AlSi<sub>2</sub>ON<sub>3</sub> (P2<sub>1</sub>/m, No. 11) (temperature: 300, grain: 20) was studied in r2SCAN, where its lattice thermal conductivity along the most conductive direction at 300 K (BTE, r2SCAN) equals 195.69 W/m·K, its directionally averaged lattice thermal conductivity κ<sub>l</sub> at 300 K for a monoisotopic composition (Peierls–Boltzmann equation, r2SCAN) equals 120.83 W/m·K, its relative weight of four-phonon processes in the scattering of heat-conducting phonons at 300 K (r2SCAN Boltzmann transport) equals 2.5 %, its Λ at κ<sub>cum</sub>/κ<sub>L</sub> = 0.5 (r2SCAN phonon BTE, 300 K) equals 163.3 nm, its κ<sub>ph</sub>,a (300 K, r2SCAN BTE) equals 76.16 W/m·K and its lattice thermal conductivity along the b axis at 300 K (BTE, r2SCAN) equals 195.69 W/m·K.
Rb<sub>2</sub>KCd<sub>7</sub>TlIn<sub>3</sub>Sb<sub>13</sub> (Cm, No. 8) (temperature: 300) was studied in r²SCAN+rVV10, where its lattice thermal conductivity along the most conductive direction at 300 K (BTE, r2SCAN) equals 0.33 W/m·K, its directionally averaged lattice thermal conductivity κ<sub>l</sub> at 300 K for a monoisotopic composition (Peierls–Boltzmann equation, r2SCAN) equals 0.31 W/m·K, its relative weight of four-phonon processes in the scattering of heat-conducting phonons at 300 K (r2SCAN Boltzmann transport) equals 21.0 %, its Λ at κ<sub>cum</sub>/κ<sub>L</sub> = 0.5 (r2SCAN phonon BTE, 300 K) equals 4.7 nm, its κ<sub>ph</sub>,a (300 K, r2SCAN BTE) equals 0.30 W/m·K and its lattice thermal conductivity along the b axis at 300 K (BTE, r2SCAN) equals 0.33 W/m·K.
Mg4TeSe3 (R3m) was studied in r2SCAN, where its lattice thermal conductivity along the most conductive direction at 300 K (BTE, r2SCAN) equals 14.64 W/m·K.
Ba3(BO3)P (P63/mmc) was studied in r2SCAN, where its lattice thermal conductivity along the most conductive direction at 300 K (BTE, r2SCAN) equals 1.84 W/m·K.